First-principles data

[r²SCAN] tellurium(VI) oxide (R-3c): rms displacement of Te along c at 298 K = 0.047 Å, rms displacement of Te perpendicular to c at 298 K = 0.049 Å, rms displacement of O along c at 298 K = 0.077 Å, rms displacement of O perpendicular to c at 298 K = 0.071 Å
[r2SCAN+rVV10] Ag(XeF₂)₂(PF₆) (I4/mcm): rms displacement of F along c at 298 K = 0.184 Å, rms displacement of F perpendicular to c at 298 K = 0.184 Å
[r²SCAN] Mg₄AgZn (I422): rms displacement of Mg along c at 298 K = 0.116 Å, rms displacement of Mg perpendicular to c at 298 K = 0.131 Å, rms displacement of Ag along c at 298 K = 0.093 Å, rms displacement of Ag perpendicular to c at 298 K = 0.116 Å, rms displacement of Zn along c at 298 K = 0.093 Å, rms displacement of Zn perpendicular to c at 298 K = 0.121 Å
[r2SCAN+rVV10] CaLa₂Se₄ (P2/m): Ca rms displacement from equilibrium along a, ⟨u_a²⟩^(1/2), at 298 K = 0.119 Å, rms vibrational amplitude of Ca in the b direction at 298 K = 0.105 Å, rms displacement of Ca along c at 298 K = 0.096 Å, La rms displacement from equilibrium along a, ⟨u_a²⟩^(1/2), at 298 K = 0.089 Å, rms vibrational amplitude of La in the b direction at 298 K = 0.084 Å, rms displacement of La along c at 298 K = 0.113 Å
[r²SCAN] TlMoO₂(PO₄) (Fddd): Tl rms displacement from equilibrium along a, ⟨u_a²⟩^(1/2), at 298 K = 0.171 Å, rms vibrational amplitude of Tl in the b direction at 298 K = 0.177 Å, rms displacement of Tl along c at 298 K = 0.176 Å, Mo rms displacement from equilibrium along a, ⟨u_a²⟩^(1/2), at 298 K = 0.096 Å, rms vibrational amplitude of Mo in the b direction at 298 K = 0.085 Å, rms displacement of Mo along c at 298 K = 0.090 Å
[r2SCAN+U+rVV10] Sr3Fe2O5Br2 (I4/mmm): rms displacement of Sr along c at 298 K = 0.106 Å, rms displacement of Sr perpendicular to c at 298 K = 0.086 Å, rms displacement of Fe along c at 298 K = 0.077 Å, rms displacement of Fe perpendicular to c at 298 K = 0.068 Å, rms displacement of O along c at 298 K = 0.111 Å, rms displacement of O perpendicular to c at 298 K = 0.091 Å
[r²SCAN] Au₃ScO₆ (P-1): O rms displacement from equilibrium along a, ⟨u_a²⟩^(1/2), at 298 K = 0.114 Å, rms vibrational amplitude of O in the b direction at 298 K = 0.097 Å, rms displacement of O along c at 298 K = 0.092 Å
[r2SCAN+rVV10] CsPSeS₂ (Immm): Se rms displacement from equilibrium along a, ⟨u_a²⟩^(1/2), at 298 K = 0.167 Å, rms vibrational amplitude of Se in the b direction at 298 K = 0.160 Å, rms displacement of Se along c at 298 K = 0.155 Å, S rms displacement from equilibrium along a, ⟨u_a²⟩^(1/2), at 298 K = 0.149 Å, rms vibrational amplitude of S in the b direction at 298 K = 0.203 Å, rms displacement of S along c at 298 K = 0.161 Å